{"compound": "SrMg2As2", "space_group": "No. 164", "system": "point defect O_As", "method": "HSE06 hybrid DFT", "(+/0) thermodynamic transition level above the valence band edge [eV]": 1.54, "(+/0) thermodynamic transition level below the conduction band edge [eV]": 0.41}
{"compound": "Ca2PdO4", "space_group": "Pbam", "system": "Y on Ca's site", "method": "HSE06 hybrid DFT", "remark": "further charges may be stable", "(+/0) thermodynamic transition level above the valence band edge [eV]": 1.69, "(+/0) thermodynamic transition level below the conduction band edge [eV]": 0.75}
{"compound": "zircon-type ZrSiO4", "system": "N_O–P_Si", "method": "HSE06 hybrid DFT", "(2+/+) thermodynamic transition level above the valence band edge [eV]": 1.06, "(2+/+) thermodynamic transition level below the conduction band edge [eV]": 5.39, "(+/0) thermodynamic transition level above the valence band edge [eV]": 1.68, "(+/0) thermodynamic transition level below the conduction band edge [eV]": 4.77, "(0/2−) thermodynamic transition level above the valence band edge [eV]": 6.01, "(0/2−) thermodynamic transition level below the conduction band edge [eV]": 0.44}
{"compound": "CuHg2AlS4", "space_group": "No. 82", "system": "point defect H_i", "method": "HSE06 hybrid DFT", "(+/0) thermodynamic transition level above the valence band edge [eV]": 1.33, "(+/0) thermodynamic transition level below the conduction band edge [eV]": 0.00}
{"compound": "NaPrO2", "space_group": "No. 141", "system": "point defect N_O", "method": "HSE06 hybrid DFT", "remark": "4f levels left out", "(3+/2+) thermodynamic transition level above the valence band edge [eV]": 0.75, "(3+/2+) thermodynamic transition level below the conduction band edge [eV]": 3.99, "(2+/0) thermodynamic transition level above the valence band edge [eV]": 1.37, "(2+/0) thermodynamic transition level below the conduction band edge [eV]": 3.37, "(0/−) thermodynamic transition level above the valence band edge [eV]": 2.15, "(0/−) thermodynamic transition level below the conduction band edge [eV]": 2.58}
{"compound": "amorphous Mg14.29Al28.57O57.14", "system": "point defect Zr_Al, mean over sites", "method": "r2SCAN meta-GGA", "remark": "the same calculation in HSE06 failed its lab check; a learned potential made the glass", "(+/0) thermodynamic transition level above the valence band edge [eV]": 4.23, "(0/−) thermodynamic transition level above the valence band edge [eV]": 3.63, "(+/−) thermodynamic transition level above the valence band edge [eV]": 3.93}
{"compound": "ordered BeTe0.6Se0.4", "space_group": "No. 119", "system": "point defect N_Se", "method": "HSE06 hybrid DFT", "(0/−) thermodynamic transition level above the valence band edge [eV]": 0.11, "(0/−) thermodynamic transition level below the conduction band edge [eV]": 2.55}
{"compound": "amorphous Zr33.33O66.67", "system": "point defect C_i, mean over sites", "method": "HSE06 hybrid DFT", "remark": "this method failed its lab check; a learned potential made the glass", "(4+/3+) thermodynamic transition level above the valence band edge [eV]": 3.62, "(4+/3+) thermodynamic transition level below the conduction band edge [eV]": 1.59, "(3+/2+) thermodynamic transition level above the valence band edge [eV]": 2.27, "(3+/2+) thermodynamic transition level below the conduction band edge [eV]": 2.94, "(2+/+) thermodynamic transition level above the valence band edge [eV]": 3.85, "(2+/+) thermodynamic transition level below the conduction band edge [eV]": 1.36}
{"compound": "YBO2Se", "space_group": "Cmc21", "system": "O vacancy, site 4a at 0 0.03 0.08", "method": "r2SCAN with HSE06 band edges", "(0/−) thermodynamic transition level above the valence band edge [eV]": 3.09, "(0/−) thermodynamic transition level below the conduction band edge [eV]": 0.19}
{"compound": "Ba4B2ON4", "space_group": "Cmce", "system": "N vacancy", "method": "r2SCAN with HSE06 band edges", "remark": "further charges may be stable", "(+/0) thermodynamic transition level above the valence band edge [eV]": 3.17, "(+/0) thermodynamic transition level below the conduction band edge [eV]": 0.84, "(0/−) thermodynamic transition level above the valence band edge [eV]": 3.44, "(0/−) thermodynamic transition level below the conduction band edge [eV]": 0.56, "(−/2−) thermodynamic transition level above the valence band edge [eV]": 3.71, "(−/2−) thermodynamic transition level below the conduction band edge [eV]": 0.29}
{"compound": "2H-MoS2", "space_group": "P63/mmc", "system": "Ga on Mo's site", "method": "r2SCAN+rVV10 with HSE06 band edges", "remark": "further charges may be stable", "(0/−) thermodynamic transition level above the valence band edge [eV]": 0.33, "(0/−) thermodynamic transition level below the conduction band edge [eV]": 1.14}
{"compound": "GaPoBr", "space_group": "No. 14", "system": "point defect Br_i", "method": "HSE06 hybrid DFT", "(+/−) thermodynamic transition level above the valence band edge [eV]": 1.08, "(+/−) thermodynamic transition level below the conduction band edge [eV]": 1.11}
{"compound": "calcium nitride fluoride (Ca2NF)", "space_group": "No. 227", "system": "point defect S_F", "method": "r2SCAN with HSE06 band edges", "remark": "further charges may be stable", "(0/−) thermodynamic transition level above the valence band edge [eV]": 0.78, "(0/−) thermodynamic transition level below the conduction band edge [eV]": 2.21}
{"compound": "sulvanite-type copper tantalum sulfide", "space_group": "No. 215", "system": "point defect P_S", "method": "HSE06 hybrid DFT", "remark": "further charges may be stable", "(0/−) thermodynamic transition level above the valence band edge [eV]": 0.91, "(0/−) thermodynamic transition level below the conduction band edge [eV]": 2.01}
{"compound": "Li4SeO5", "space_group": "No. 15", "system": "point defect V_O, site 8f at 0.18 0.33 0.66", "method": "DD-RSH-CAM", "remark": "further charges may be stable", "(2+/0) thermodynamic transition level above the valence band edge [eV]": 4.52, "(2+/0) thermodynamic transition level below the conduction band edge [eV]": 2.97}
{"compound": "Cd4ZnTe5", "space_group": "R3m", "system": "interstitial H", "method": "HSE06 hybrid DFT", "(+/−) thermodynamic transition level above the valence band edge [eV]": 1.07, "(+/−) thermodynamic transition level below the conduction band edge [eV]": 0.50}
{"compound": "indium orthovanadate-III", "system": "point defect Mg_In", "method": "r2SCAN with HSE06 band edges", "(0/−) thermodynamic transition level above the valence band edge [eV]": 0.91, "(0/−) thermodynamic transition level below the conduction band edge [eV]": 3.80}
{"compound": "ordered In0.75Al0.25P", "space_group": "No. 215", "system": "point defect V_Al", "method": "r2SCAN with HSE06 band edges", "remark": "further charges may be stable", "(3+/+) thermodynamic transition level above the valence band edge [eV]": 0.38, "(3+/+) thermodynamic transition level below the conduction band edge [eV]": 1.62, "(+/3−) thermodynamic transition level above the valence band edge [eV]": 1.23, "(+/3−) thermodynamic transition level below the conduction band edge [eV]": 0.78}
{"compound": "PbFCl-type NdSF", "system": "point defect N_S", "method": "r2SCAN with HSE06 band edges", "remark": "further charges may be stable; 4f levels left out", "(2+/0) thermodynamic transition level above the valence band edge [eV]": 0.92, "(2+/0) thermodynamic transition level below the conduction band edge [eV]": 1.24, "(0/−) thermodynamic transition level above the valence band edge [eV]": 1.21, "(0/−) thermodynamic transition level below the conduction band edge [eV]": 0.95}
{"compound": "sphalerite (zinc monosulfide)", "system": "point defect Ge_S", "method": "r2SCAN with HSE06 band edges", "(+/0) thermodynamic transition level above the valence band edge [eV]": 1.26, "(+/0) thermodynamic transition level below the conduction band edge [eV]": 2.12, "(−/2−) thermodynamic transition level above the valence band edge [eV]": 2.71, "(−/2−) thermodynamic transition level below the conduction band edge [eV]": 0.66}
{"compound": "Ge2TeSe", "space_group": "R3m", "system": "interstitial H", "method": "DD-RSH-CAM", "(0/−) thermodynamic transition level above the valence band edge [eV]": 0.01, "(0/−) thermodynamic transition level below the conduction band edge [eV]": 0.35}
{"compound": "quartz-type gallium(III) arsenate", "system": "point defect Cr_Ga", "method": "HSE06 hybrid DFT", "(2+/+) thermodynamic transition level above the valence band edge [eV]": 0.48, "(2+/+) thermodynamic transition level below the conduction band edge [eV]": 4.93, "(+/0) thermodynamic transition level above the valence band edge [eV]": 2.69, "(+/0) thermodynamic transition level below the conduction band edge [eV]": 2.71, "(0/−) thermodynamic transition level above the valence band edge [eV]": 5.10, "(0/−) thermodynamic transition level below the conduction band edge [eV]": 0.30}
{"compound": "Ba(NO3)Cl", "space_group": "No. 62", "system": "point defect O_i", "method": "HSE06 hybrid DFT", "(2+/+) thermodynamic transition level above the valence band edge [eV]": 0.38, "(2+/+) thermodynamic transition level below the conduction band edge [eV]": 4.52, "(+/0) thermodynamic transition level above the valence band edge [eV]": 1.00, "(+/0) thermodynamic transition level below the conduction band edge [eV]": 3.90, "(0/2−) thermodynamic transition level above the valence band edge [eV]": 3.93, "(0/2−) thermodynamic transition level below the conduction band edge [eV]": 0.97}
{"compound": "germanium (Ge)", "system": "point defect Co_Ge", "method": "r2SCAN with HSE06 band edges", "remark": "further charges may be stable", "(0/−) thermodynamic transition level above the valence band edge [eV]": 0.16, "(0/−) thermodynamic transition level below the conduction band edge [eV]": 0.60, "experimental value": "Ge (Fd-3m): defect level above the valence band 0.48 eV (for Co, acceptor), defect level below the conduction band 0.31 eV (for Co, acceptor)"}
{"compound": "Ba2Si3O8", "space_group": "P21/c", "system": "Al on Si's site, site 4e at 0.47 0.68 0.31", "method": "HSE06 hybrid DFT", "(0/−) thermodynamic transition level above the valence band edge [eV]": 1.23, "(0/−) thermodynamic transition level below the conduction band edge [eV]": 5.07}
{"compound": "Ba2MgC6O6N6", "space_group": "No. 148", "system": "point defect V_O", "method": "r2SCAN with HSE06 band edges", "remark": "further charges may be stable", "(2+/+) thermodynamic transition level above the valence band edge [eV]": 0.71, "(2+/+) thermodynamic transition level below the conduction band edge [eV]": 4.98, "(+/0) thermodynamic transition level above the valence band edge [eV]": 2.28, "(+/0) thermodynamic transition level below the conduction band edge [eV]": 3.41, "(0/−) thermodynamic transition level above the valence band edge [eV]": 5.17, "(0/−) thermodynamic transition level below the conduction band edge [eV]": 0.53}
{"compound": "CuAu-I Ga0.5Al0.5As", "system": "point defect O_As", "method": "r2SCAN with HSE06 band edges", "(+/−) thermodynamic transition level above the valence band edge [eV]": 1.07, "(+/−) thermodynamic transition level below the conduction band edge [eV]": 0.77}
{"compound": "Ca3Al2P4", "space_group": "No. 15", "system": "point defect Li_Ca, site 8f at 0.12 0.37 0.97", "method": "DD-RSH-CAM", "(0/−) thermodynamic transition level above the valence band edge [eV]": 0.02, "(0/−) thermodynamic transition level below the conduction band edge [eV]": 2.10}
{"compound": "amorphous Ga40O60", "system": "point defect Te_Ga, mean over sites", "method": "HSE06 hybrid DFT", "remark": "this method failed its lab check; a learned potential made the glass; often metastable", "(+/0) thermodynamic transition level above the valence band edge [eV]": 4.12, "(+/0) thermodynamic transition level below the conduction band edge [eV]": -0.37}
{"compound": "LiTa3O8", "space_group": "C2/c", "system": "interstitial H", "method": "r2SCAN with HSE06 band edges", "remark": "further charges may be stable", "(+/−) thermodynamic transition level above the valence band edge [eV]": 4.60, "(+/−) thermodynamic transition level below the conduction band edge [eV]": 0.34}
{"compound": "Cd2Sn2AsP3", "space_group": "No. 5", "system": "point defect Sb_Sn", "method": "DD-RSH-CAM", "(+/0) thermodynamic transition level above the valence band edge [eV]": 1.00, "(+/0) thermodynamic transition level below the conduction band edge [eV]": 0.00}
{"compound": "cristobalite-type germanium(IV) oxide", "space_group": "No. 92", "system": "point defect As_Ge", "method": "r2SCAN with HSE06 band edges", "(+/−) thermodynamic transition level above the valence band edge [eV]": 3.97, "(+/−) thermodynamic transition level below the conduction band edge [eV]": 1.48}